First-principles data

When MoZn16Sn15Sb16As16 (P1) is calculated with r2SCAN+rVV10 (remark: the magnetic order is undecided), the net spin moment is 0.03 μ_B/atom.
We ran r²SCAN on Dy3Cu3Sb4 (I-43d) (remark: 4f moments left out) and found that its net spin moment is 0.00 μ_B/atom.